According to r2SCAN+rVV10, rhombohedral silver indium oxide (01-12) on cubic silicon(111), lattice match 2 has an interface separation energy of 2.24 J m⁻², a minimum distance across the interface d_min of 1.67 Å and a dipole potential step across the interface of -0.392 eV.
At the r2SCAN+rVV10 level, cubic sodium(110) on cubic yttrium platinum antimonide (110), lattice match 2 (remark: this method failed a lab check: work of separation) shows an interface separation energy of 1.07 J m⁻².
According to r2SCAN+rVV10, trigonal platinum diselenide (0001) on tetragonal Gd2BiO2(001) has an interface separation energy of 2.24 J m⁻², a minimum distance across the interface d_min of 2.88 Å and a CPD of 1.03 eV.
According to r2SCAN+rVV10, hexagonal Pd2Ge(10-10) on monoclinic hafnium trisulfide (001) (remark: this method failed a lab check: work of separation) has an interface separation energy of 0.87 J m⁻².
According to r2SCAN+rVV10, tetragonal Sr3Ti2O7(001) on tetragonal CZTS(001), lattice match 2 has an interface separation energy of 1.17 J m⁻², a minimum distance across the interface d_min of 2.02 Å and a dipole potential step across the interface of -2.25 eV.
At the r2SCAN+rVV10 level, cubic cadmium selenide (110) on cubic lutetium stannate (110) shows an interface separation energy of 0.64 J m⁻², a minimum distance across the interface d_min of 2.25 Å and a dipole potential step across the interface of 0.58 eV.
At the r2SCAN+rVV10 level, cubic aluminum(111) on hexagonal tantalum digermanide (0001) shows an interface separation energy of 2.93 J m⁻², a minimum distance across the interface d_min of 2.73 Å and a CPD of -0.373 eV.
According to r2SCAN+rVV10, cubic tantalum nitride (100) on monoclinic niobium triselenide (10-1) has an interface separation energy of 1.17 J m⁻², a minimum distance across the interface d_min of 2.62 Å and a CPD of -1.71 eV.
At the r2SCAN+rVV10 level, cubic neodymium antimonide (100) on orthorhombic AlInN2(010) [wurtzite (10-10)] (remark: this method failed a lab check: work of separation) shows an interface separation energy of 1.29 J m⁻².
At the r2SCAN+rVV10 level, hexagonal Ti2InN(10-10) on tetragonal Cu2CdSnTe4(101) (remark: this method failed a lab check: work of separation) shows an interface separation energy of 1.36 J m⁻².
According to r2SCAN+rVV10, Fd-3m Lu2Sn2O7(110) on I-42d CuGaS2(110) has an interface separation energy of 0.973 J m⁻², a minimum distance across the interface d_min of 1.81 Å and a dipole potential step across the interface of -1.15 eV.
According to r2SCAN+rVV10, tetragonal lanthanum copper oxyselenide (100) on tetragonal OsAl2(110) has an interface separation energy of 1.39 J m⁻², a minimum distance across the interface d_min of 1.86 Å and a dipole potential step across the interface of -1.35 eV.
According to r2SCAN+rVV10, Fm-3m Co2FeAl(100) on P42/nmc Zn3P2(001) (remark: this method failed a lab check: work of separation) has an interface separation energy of 2.98 J m⁻².
At the r2SCAN+rVV10 level, I4/mmm NbPd3(101) on P-3m1 HfS2(0001) (remark: this method failed a lab check: work of separation) shows an interface separation energy of 1.85 J m⁻².
At the r2SCAN+rVV10 level, Pm-3m LiTl(100) on P21/m In6S7(001) (remark: this method failed a lab check: work of separation) shows an interface separation energy of 1.44 J m⁻².
At the r2SCAN+rVV10 level, cubic lithium selenide (111) on rhombohedral gallium oxide (0001) shows an interface separation energy of 1.38 J m⁻², a minimum distance across the interface d_min of 1.89 Å and a dipole potential step across the interface of -1.06 eV.